{"compound": "Rb3GdBr2Cl4", "space_group": "C2, monoclinic", "method": "r²SCAN+rVV10", "net magnetic moment μ [Bohr magnetons per atom]": 0.70}